| compound | symmetry | theory | remark | theoretical energy gap [eV] |
|---|---|---|---|---|
| DyO(NO3) | Pcca | r2SCANh | 4f levels left out | 4.4 |
| Cr2Ru | Fd-3m | HSE12s | - | 0.0 |
| PdB | I4_1/amd | r2SCAN-L | - | 0.0 |
| Rb2HgNpBr6 | R-3 | HSE06 hybrid DFT | - | 1.8 |
| Pr3Si2O8Cl | C2/c | r2SCAN meta-GGA | 4f levels left out | 5.7 |
| V4Se3S5 | Cm | HSE06+D3(BJ) | - | 0.0 |
| Cu2ZnSnS4 | Ama2 | DFT (PBEsol) | - | 0.0 |
| Bi4SiTe7 | P-3m1 | r2SCAN+rVV10 | - | 0.8 |